DFT results

r²SCAN run on Mo₄ZnInC₂ (P6̄m2, no. 187) finished: cell volume V = 111.1 Å³, number of formula units Z = 1
GFN1-xTB (tight binding) run on ordered Si₀.₁₂₅Ge₀.₈₇₅ (Amm2, no. 38) finished: cell volume V = 402.5 Å³, number of atoms in the cell = 16, volume per atom = 25.16 Å³
PBEsol run on MgAl2ZrO6 (P-3m1) finished: cell volume V (Z = 1) = 105.7 Å³
PBEsol run on Cs₂PdTe₂ (Immm, no. 71) finished: cell volume V (Z = 2) = 370.6 Å³
PET-OMat-S (machine-learned potential) run on ScInSe₂ (P6₃/mmc, no. 194) finished: cell volume V (8 atoms) = 206.1 Å³
PBEsol run on V3GaO6 (R3) finished: cell volume V (hexagonal axes) = 294.7 Å³, number of formula units Z = 3
vdW-DF2 run on Tl2Cd2(SO4)3 (P213) finished: cell volume V = 1211 Å³, number of atoms in the cell = 76
rigid-ion Morse (force field) run on Ti₃GeO₈ (Immm, no. 71) finished: cell volume V = 244.6 Å³, number of formula units Z = 2
HSE06 run on Zr4GeSi (I422) finished: cell volume V = 234.9 Å³, number of formula units Z = 2
PET-MAD-S 1.6 (machine-learned potential) run on K₂N₂F (C2/m, no. 12) finished: cell volume V (10 atoms) = 182.5 Å³, volume per atom = 18.25 Å³
r2SCANh run on Li₆Cu₄Be₅Sn₄SiS₂₀ (I4̄, no. 82) finished: cell volume V = 1490 Å³, number of formula units Z = 2
r²SCAN run on BaIr₂Si₂ (I4/mmm, no. 139) finished: cell volume V (Z = 2) = 205.2 Å³
PET-MAD-S 1.6 (machine-learned potential) run on TaNb₆P₇ (R3̄m, no. 166) finished: cell volume V (hexagonal axes, 42 atoms) = 691.3 Å³
PET-OMAD-S (machine-learned potential) run on ordered Ba₀.₅Sr₀.₅ (Pm3̄m, no. 221) finished: cell volume V = 110.8 Å³, number of atoms in the cell = 2
SevenNet-l3i5 (machine-learned potential) run on Sn2GeSiO6 (R3) finished: cell volume V (hexagonal axes) = 447.2 Å³, number of formula units Z = 3
r²SCAN run on ScMgAu₂Al₂ (P3̄m1, no. 164) finished: cell volume V = 106.6 Å³, number of atoms in the cell = 6, volume per atom = 17.77 Å³